{"compound": "monazite lanthanum phosphate", "method": "GW (G₀W₀@r2SCAN)", "renormalisation factor Z at the valence-band maximum": 0.79}
{"compound": "Ag2HgSnTeSe3", "space_group": "Cm", "method": "GW (G₀W₀@HSE06)", "renormalisation factor Z at the valence-band maximum": 0.71, "Z factor at the conduction band edge": 0.73}
{"compound": "Ca2VN3", "space_group": "C2/c", "method": "GW (G₀W₀@r2SCAN)", "renormalisation factor Z at the valence-band maximum": 0.74, "Z factor at the conduction band edge": 0.74}
{"compound": "Cu2BeSnTe4", "space_group": "I-4", "method": "GW (G₀W₀@HSE06)", "renormalisation factor Z at the valence-band maximum": 0.77, "Z factor at the conduction band edge": 0.79}